Calculated properties

tetragonal HfIrIn₅ (P4/mmm, tetragonal); GGA-PBEsol; unit-cell volume 149.2 Å³; number of formula units Z 1; volume per atom 21.32 Å³